Simulation summary

Q: What does r2SCAN meta-GGA give for Ba2Pd3GaSn4 (P-4m2)?
A: The unscreened plasma energy of free electrons is 4.36 eV, the least unscreened plasma energy over polarisations is 2.65 eV, the lowest plasmon is 11.62 eV, the plasmonic quality −ε1/ε2 at 633 nm is 0.81, the sunlight absorbed by an opaque piece is 38 % and the daylight through a 10 nm film is 40 %.

Task: estimate the r2SCAN meta-GGA result for filled skutterudite CeRu4P12(211) surface (outermost layer half a plane of P, subsurface P and CeRu2 and, on the other side, outermost layer half a plane of P, subsurface P, P, P and Ru2P2).
Answer: mean surface energy 1.81 J/m² and mean tensile surface stress averaged over directions 0.1 N/m

Q: What does HSE06 with spin–orbit coupling give for electrons as charge carriers in YNbN2 (P6_3/mmc)?
A: The Seebeck coefficient at 300 K (doping 1e+18 per cm³) is -468 μV/K, the Seebeck coefficient at 300 K (doping 1e+19 per cm³) is -273 μV/K, the Seebeck coefficient at 300 K (doping 1e+20 per cm³) is -106 μV/K and the Seebeck coefficient at 300 K (doping 1e+21 per cm³) is -31 μV/K.

Q: What does r2SCAN meta-GGA give for Sr3Cu2Fe2O5S2 (I4/mmm)?
A: The bulk modulus is 105 GPa.

Q: What does r2SCAN+rVV10 give for K2NaInI6 (R3)?
A: The energy above hull is 49 meV/atom, the cohesive energy is 2.62 eV/atom, the density is 4.02 g/cm³ and the formation energy with spin-orbit coupling is -1.173 eV/atom.

Measurements on unstrained SrCO3 (Pnma) find a refractive index of 1.61 (at 589 nm).
Q: What does r2SCAN+D3(BJ)-ATM give for SrCO3 (R3m) (+1% uniaxial strain along [1-100])?
A: The lowest optical phonon at the zone centre (negative if imaginary) is 149.2 cm⁻¹, the mean electronic relative permittivity is 2.735 and the long-wavelength refractive index (mean over directions) is 1.654.

Q: What does r2SCAN+rVV10 give for melt-quenched amorphous IGZO (Zn:In:Ga = 46:32:22) (remark: a learned potential made the glass)?
A: The mean Born charge (Ga) is 2.88 e, the mean Born charge (In) is 3.20 e, the mean Born charge (O) is -2.07 e and the mean Born charge (Zn) is 2.12 e.

Task: estimate the r2SCAN meta-GGA result for AgAl (Pmmn).
Answer: wavelength (dip in reflectance) 400 nm and reflectance (dip in reflectance) 66 %

Task: estimate the r2SCAN meta-GGA result for α-boron (at T = 600 K).
Answer: frequency below which heat is carried (50%) 193 cm-1 and frequency below which heat is carried (90%) 448 cm-1

Q: What does r2SCAN+rVV10 with HSE06 band edges give for V_Ag in CaAgBi (P6_3mc) (growth conditions giving the lowest defect formation energy) (remark: Its formation energy is below zero at every Fermi level, so either the crystal takes up this defect in bulk, or a competing phase that would limit it isn't listed)?
A: The formation energy with Fermi level in mid gap is -0.44 eV.

Q: What does r2SCAN+rVV10 give for Ca2Bi10O17 (P1)?
A: The energy above hull is 38 meV/atom, the cohesive energy is 4.29 eV/atom, the density is 8.38 g/cm³ and the formation energy with spin-orbit coupling is -1.450 eV/atom.

Task: estimate the SevenNet-l3i5+D3(BJ) (machine-learned potential) result for Cd5SSe4 (R3m) (remark: without LO-TO splitting).
Answer: highest zone-center phonon 262 cm⁻¹

Task: estimate the r2SCAN meta-GGA result for KInGe (P4/nmm).
Answer: electrons per atom (filled shells, K 3p) 6.0, band centre from the Fermi level (filled shells, K 3p) -15.27 eV, electrons per atom (filled shells, In 5s) 1.1, band centre from the Fermi level (filled shells, In 5s) -5.59 eV, electrons per atom (filled shells, In 5p) 1.9 and band centre from the Fermi level (filled shells, In 5p) -4.02 eV

Q: What does r2SCAN meta-GGA give for IrPtSi4 (I41/amd)?
A: The shear modulus is 37.7 GPa, the Young's modulus is 106 GPa, the Poisson ratio is 0.40, the density is 8.88 g/cm³, the hydrostatic bulk modulus is 184 GPa and the universal anisotropy index is 1.5.

Task: estimate the r2SCAN meta-GGA result for SrPdIrO6 (P-31c) (at T = 300 K).
Answer: lattice thermal conductivity (a) 7.8 W/(m K), lattice thermal conductivity (b) 7.8 W/(m K) and lattice thermal conductivity (c) 3.4 W/(m K)

Q: What does revPBE+D3 give for paramelaconite (Cu4O3) (remark: in its own antiferromagnetic order)?
A: The magnetic moment is 0.00 μB per atom.

Q: What does r2SCAN and HSE06 give for barium copper niobate (C2/m)?
A: The strongest infrared line is 200 cm-1, the strongest infrared line's intensity is 3604 km/mol, the total infrared intensity is 20214 km/mol and the highest polar longitudinal frequency is 789 cm-1.

Task: estimate the r2SCAN+U result for MnSc2VO6 (P1) (at T = 300 K).
Answer: median free path (heat carriers) 49 nm, median speed (heat carriers) 4.0 km/s and median lifetime (heat carriers) 10 ps

Task: estimate the r2SCAN+rVV10 result for zinc-blende GeC (F-43m).
Answer: formation energy 0.34 eV per atom

Q: What does r2SCAN with spin–orbit coupling give for BaTh(PO4)2 (C2/c)?
A: The r2SCAN gap with the coupling is 5.73 eV.

Q: What does r2SCAN meta-GGA give for silicon oxide phosphate (R-3)?
A: The bulk over shear modulus is 1.24, the longitudinal sound speed is 8.11 km/s, the transverse sound speed is 5.06 km/s, the mean sound speed is 5.57 km/s, the Debye temperature is 724 K and the minimum lattice thermal conductivity is 1.9 W/(m K).

Q: What does HISS give for Al5PBi2Sb2 (R3m) ((0001)-plane biaxial strain: -0.8%)?
A: The calculated smallest direct gap is 0.817 eV, the energy relative to the unstrained cell is 1.496 meV/atom and the mean in-plane stress, positive in tension is -1.082 GPa.

Task: estimate the r2SCAN meta-GGA result for BaNpVO6 (P312).
Answer: effective density of valence states at 300 K 4.9e+19 per cm³, distance to the next valence band of its spin 1.03 eV and distance to the valence top of the other spin 1.95 eV

Q: What does r2SCAN meta-GGA give for Mg3In13 (P4/mmm)?
A: The colour CIELAB (L*) is 97, the colour CIELAB (a*) is 0.00, the colour CIELAB (b*) is 1 and the colour CIELAB (C*) is 1.